When orthorhombic Ir$_9$O (space group Cmcm) is calculated with r2SCAN meta-GGA, the conventional cell volume (Z = 4) is 568.0 Å³. We ran GFN1-xTB (tight binding) on monoclinic NbMo$_2$S$_6$ (space group Cm) and found that its unit cell volume (18 atoms) is 304.2 Å³ and its volume per atom is 16.90 Å³. We ran r2SCAN meta-GGA on cubic Ti$_4$Ta$_4$Fe$_{15}$Si$_9$ (space group F-43m) and found that its unit cell volume is 1548 Å³, its number of formula units Z is 4 and its volume per atom is 12.09 Å³. When rhombohedral Y$_3$BiS$_6$ (space group R-3) is calculated with r2SCAN+rVV10, the unit cell volume (hexagonal axes, Z = 6) is 1566 Å³ and the volume per atom is 26.10 Å³.